Task: estimate the RPA, on RPBE's structures result for the (001) facet of Au<sub>5</sub>InSi [P4/mmm].
Answer: E<sub>ads</sub>^RPA(CO) 0.19 eV